{"formula": "Li5UO5", "sg": "C2/m", "xc": "r2SCAN+U", "V/N [A^3/atom]": 11}
{"formula": "Mg3NiO4", "sg": "Pm-3m", "xc": "r2SCAN+U+rVV10", "V/N [A^3/atom]": 9}